Simulation summary

We ran GGA-PBEsol on MnFePtNi5 in Amm2, no. 38 (+1% [100] uniaxial strain) and found that its unit-cell parameter a is 3.597 Å, its length of lattice vector b is 7.134 Å, its lattice parameter c is 7.135 Å, its volumetric mass density is 10.87 g/cm3, its average nearest-neighbor distance ⟨d_NN⟩ is 2.463 Å and its shortest bond length from Pt to its first coordination sphere is 2.507 Å. When HfTa2VC3 in R3m, no. 160 is calculated with r²SCAN, the unit-cell parameter a is 3.120 Å, the lattice parameter c is 30.33 Å, the volumetric mass density is 12.22 g/cm3 and the average nearest-neighbor distance ⟨d_NN⟩ is 2.168 Å. We ran r²SCAN on Ta2NiAl3 in R-3m, no. 166 and found that its unit-cell parameter a is 5.078 Å, its lattice parameter c is 11.78 Å, its volumetric mass density is 9.502 g/cm3 and its average nearest-neighbor distance ⟨d_NN⟩ is 2.594 Å. When a phosphorus-for-nitrogen substitution in α-Zr2N2S (site fraction 1/12) is calculated with r²SCAN, the unit-cell parameter a is 3.675 Å, the lattice parameter c is 6.485 Å, the doped-site bond distance d_avg, averaged over the 4 nearest neighbours is 2.437 Å and the ΔV/V (per-atom volumes) is 3.875 %. We ran r²SCAN on Sc2HfIn in P4/mmm and found that its unit-cell parameter a is 3.299 Å, its lattice parameter c is 8.376 Å, its volumetric mass density is 6.982 g/cm3, its average nearest-neighbor distance ⟨d_NN⟩ is 3.122 Å and its mean Hf–neighbor distance (12 nearest neighbors) is 3.206 Å. When an arsenic-for-sulfur substitution (site 2 of 2) in MgCu2SiS3Se in Cm, no. 8 (site fraction 1/12) is calculated with r²SCAN, the unit-cell parameter a is 7.724 Å, the length of lattice vector b is 7.776 Å, the lattice parameter c is 6.468 Å, the doped-site bond distance d_avg, averaged over the 4 nearest neighbours is 2.381 Å and the ΔV/V (per-atom volumes) is 1.167 %. When VSe in P63/mmc, no. 194 (+1.6% [1-100] uniaxial strain) is calculated with r²SCAN (remark: not the ground state), the unit-cell parameter a is 3.830 Å, the lattice parameter c is 6.174 Å, the volumetric mass density is 5.560 g/cm3, the average nearest-neighbor distance ⟨d_NN⟩ is 2.682 Å, the shortest bond length from Se to its first coordination sphere is 2.682 Å and the first-shell Se bond distance (max.) is 2.698 Å. Measurements on unstrained VSe (hexagonal, P63/mmc) find a = 3.587, c = 5.989 Å. When Ag5Al2 in I4/mmm (at 5 GPa) is calculated with r²SCAN (remark: doubtful: the k-mesh, or the interpolation on it, may be too coarse), the unit-cell parameter a is 3.142 Å and the lattice parameter c is 22.46 Å. When Y2Ga2Se in C2/m, no. 12 is calculated with r²SCAN, the unit-cell parameter a is 7.119 Å, the length of lattice vector b is 4.111 Å, the lattice parameter c is 7.988 Å, the volumetric mass density is 5.895 g/cm3, the average nearest-neighbor distance ⟨d_NN⟩ is 2.750 Å and the mean Ga–neighbor distance (3 nearest neighbors) is 2.449 Å. When Ge substituting for Al (next to 3 Cu and 3 Pt) in Pt2NiCuAl6 in P3m1 (1 in 24) is calculated with r²SCAN, the unit-cell parameter a is 4.157 Å, the lattice parameter c is 10.10 Å, the doped-site bond distance d_avg, averaged over the 6 nearest neighbours is 2.535 Å and the ΔV/V (per-atom volumes) is 0.165 %. We ran r²SCAN on Hf2CoSi2 in C2/m, no. 12 and found that its unit-cell parameter a is 9.745 Å, its length of lattice vector b is 3.844 Å, its lattice parameter c is 9.308 Å, its volumetric mass density is 10.24 g/cm3, its average nearest-neighbor distance ⟨d_NN⟩ is 2.436 Å and its cell angle beta (conventional cell) is 118.6 °. We ran GGA-PBEsol on SrPdFeAs2 in F222, no. 22 (+2.4% [001] uniaxial strain) and found that its unit-cell parameter a is 5.816 Å, its length of lattice vector b is 5.827 Å, its lattice parameter c is 11.45 Å, its volumetric mass density is 6.841 g/cm3, its average nearest-neighbor distance ⟨d_NN⟩ is 2.614 Å and its shortest bond length from Sr to its first coordination sphere is 3.292 Å.